LiBaLaS3 (Pnma)
functional: r²SCAN+rVV10 shifted to the HSE06 gap
refractive index at 589 nm (along a): 2.45
refractive index at 589 nm (along b): 2.42
refractive index at 589 nm (along c): 2.45

SmMoO4Br (P-1)
functional: r²SCAN shifted to the HSE06 gap
refractive index at 589 nm (along b): 1.96
refractive index at 589 nm (nearly perpendicular to the bc plane): 2.09
refractive index at 589 nm (at 18° from c): 2.13

Sr2MnN3 (P-1)
functional: r²SCAN shifted to the HSE06 gap
refractive index at 589 nm (at 9° from a): 2.47
refractive index at 589 nm (at 42° from b): 3.11
refractive index at 589 nm (at 50° from c): 3.23

La2MgSiO6 (R-3)
functional: r²SCAN shifted to the HSE06 gap
refractive index at 589 nm (across c): 2.05
refractive index at 589 nm (along c): 2.04

Li3PmTb2Se6 (C2/m)
functional: r²SCAN shifted to the HSE06 gap
refractive index at 589 nm (perpendicular to the ab plane): 2.56
refractive index at 589 nm (along a): 2.71
refractive index at 589 nm (along b): 2.71

Eu2Si5N8 (Pmn21)
functional: r²SCAN shifted to the HSE06 gap
refractive index at 589 nm (along a): 2.24
refractive index at 589 nm (along b): 2.16
refractive index at 589 nm (along c): 2.32

Li2Mg2Si4O11 (P-1)
functional: r²SCAN shifted to the HSE06 gap
refractive index at 589 nm (at 29° from a): 1.60
refractive index at 589 nm (at 44° from b): 1.60
refractive index at 589 nm (at 48° from b): 1.61

CsPbNpO6 (Imma)
functional: r²SCAN shifted to the HSE06 gap
refractive index at 589 nm (along a): 2.37
refractive index at 589 nm (along b): 2.29
refractive index at 589 nm (along c): 2.27

NiSb2O4 (P42/mbc)
functional: r²SCAN+U shifted to the HSE06 gap
refractive index at 589 nm (across c): 2.21
refractive index at 589 nm (along c): 2.25

LaMnN2 (P1)
functional: r²SCAN shifted to the HSE06 gap
refractive index at 589 nm (at 47° from b): 3.51
refractive index at 589 nm (at 43° from c): 3.53
refractive index at 589 nm (another way at 47° from b): 3.75

C18H15NO4 (P-1)
functional: r²SCAN+rVV10 shifted to the HSE06 gap
refractive index at 589 nm (at 35° from b): 1.54
refractive index at 589 nm (at 39° from a): 2.11
refractive index at 589 nm (at 26° from c): 2.27

Ac2SeS2 (P-3m1)
functional: r²SCAN+rVV10 shifted to the HSE06 gap
refractive index at 589 nm (across c): 2.52
refractive index at 589 nm (along c): 2.49

RhI3 (C2/m)
functional: r²SCAN+rVV10 shifted to the HSE06 gap
refractive index at 589 nm (nearly perpendicular to the ab plane): 3.44
refractive index at 589 nm (along b): 3.81
refractive index at 589 nm (at 9° from a): 3.94

ZnNiF4 (P-1)
functional: r²SCAN+U shifted to the HSE06 gap
refractive index at 589 nm (at 27° from b): 1.54
refractive index at 589 nm (at 35° from a): 1.56
refractive index at 589 nm (at 14° from c): 1.58

C9H6N2O (P-1)
functional: r²SCAN+rVV10 shifted to the HSE06 gap
refractive index at 589 nm (at 29° from a): 1.60
refractive index at 589 nm (at 43° from c): 1.80
refractive index at 589 nm (at 35° from b): 1.99

C30H32N6NiO4P2S4 (P-1)
functional: r²SCAN+rVV10 shifted to the HSE06 gap
refractive index at 589 nm (at 21° from b): 1.68
refractive index at 589 nm (at 18° from a): 1.94
refractive index at 589 nm (at 43° from c): 2.10

Ba8Y4CuW3O24 (I4/mmm)
functional: r²SCAN shifted to the HSE06 gap
refractive index at 589 nm (across c): 2.10
refractive index at 589 nm (along c): 2.06

Rb3NaAu2Sb2 (Pm)
functional: r²SCAN+rVV10 shifted to the HSE06 gap
refractive index at 589 nm (at 35° from a): 2.85
refractive index at 589 nm (along b): 4.16
refractive index at 589 nm (at 53° from c): 4.16

LiYSc4S8 (R3m)
functional: r²SCAN shifted to the HSE06 gap
refractive index at 589 nm (across c): 2.55
refractive index at 589 nm (along c): 2.52

C6H12O4S (P21)
functional: r²SCAN+rVV10 shifted to the HSE06 gap
refractive index at 589 nm (at 32° from a): 1.68
refractive index at 589 nm (at 28° from c): 1.70
refractive index at 589 nm (along b): 1.71

Na3AcPu2S6 (C2/m)
functional: r²SCAN shifted to the HSE06 gap
refractive index at 589 nm (perpendicular to the ab plane): 2.09
refractive index at 589 nm (at 27° from b): 2.29
refractive index at 589 nm (at 27° from a): 2.32

hexagonal perovskite Ba3MgRu2O9
functional: r²SCAN shifted to the HSE06 gap
refractive index at 589 nm (across c): 2.39
refractive index at 589 nm (along c): 2.69

Ca3Ta2O8 (Cmce)
functional: r²SCAN shifted to the HSE06 gap
refractive index at 589 nm (along a): 1.86
refractive index at 589 nm (along b): 1.83
refractive index at 589 nm (along c): 1.84

Rb3ErTm2Te6 (C2/m)
functional: r²SCAN+rVV10 shifted to the HSE06 gap
refractive index at 589 nm (perpendicular to the ab plane): 2.55
refractive index at 589 nm (along b): 2.80
refractive index at 589 nm (along a): 2.80